First-principles data

## CrRuIr4 intermetallic [C2/m]
r2SCAN results
volume per atom: 13.9 Å³/atom

## lithium iridium hydride Li3IrH6 [Pnma]
r2SCAN results
volume per atom: 8.5 Å³/atom

## barium ruthenium lead sulfide Ba2RuPbS6 [P4/mmm], under an applied pressure of 3 GPa
PBEsol results
volume per atom: 23.3 Å³/atom

## Th2Pb2IBr11 [P1]
r2SCAN results
volume per atom: 38.3 Å³/atom

## CaCu4In intermetallic [F-43m]
r2SCAN results
volume per atom: 15.5 Å³/atom

## Sr2CuAgZn intermetallic [Cm]
r2SCAN results
volume per atom: 25.9 Å³/atom

## lithium cerium scandium selenide Li4CeSc3Se8 [R-3m]
r2SCAN results
volume per atom: 21.9 Å³/atom

## Ta4NiIr [I422]
r2SCAN results
volume per atom: 16.4 Å³/atom

## Al4PtNi intermetallic [Cmmm]
r2SCAN results
volume per atom: 14.1 Å³/atom

## Ni2CrO2(BO3) ludwigite
r2SCAN+U results
volume per atom: 9.3 Å³/atom

## SrLaAg2Ga2 [P-3m1], +1.2% uniaxial strain along [11-20]
PBEsol results
volume per atom: 24.1 Å³/atom

## AgCuBi2O2Se2 [P-4m2]
r2SCAN results
volume per atom: 18.3 Å³/atom

## Lu(NH3)Cl3 [P-1]
r2SCAN+rVV10 results
volume per atom: 17.6 Å³/atom

## CdZn2Te3 [Cc], -0.75% biaxial strain in the (001) plane
SevenNet-l3i5+D3(BJ) (machine-learned potential) results
volume per atom: 30.0 Å³/atom

## Sb4SiTe7 [P-3m1]
optB86b-vdW results
volume per atom: 31.1 Å³/atom

## cerium terbium nitride CeTb3N4 [P2/c]
r2SCAN results
volume per atom: 15.2 Å³/atom

## Sr3SnOSe4 [Pna21]
r2SCAN results
volume per atom: 26.5 Å³/atom

## erbium palladium germanide ErPd2Ge [Pnma]
r2SCAN results
volume per atom: 17.8 Å³/atom

## SrCrAsO6 [P312]
r2SCAN+U results
volume per atom: 12.6 Å³/atom

## Zn4Se3S [P-43m]
SevenNet-0 (machine-learned potential) results
volume per atom: 22.8 Å³/atom

## scandium cobalt palladium antimonide Sc4CoPd3Sb4 [P-43m]
r2SCAN results
volume per atom: 20.6 Å³/atom

## YScIn2 intermetallic [Fm-3m]
r2SCAN results
volume per atom: 24.4 Å³/atom

## Rb2NbTe3O12 [R-3m]
r2SCAN results
volume per atom: 15.2 Å³/atom

## calcium cadmium sulfide CaCd2S3 [C2/m]
HSE06 results
volume per atom: 21.2 Å³/atom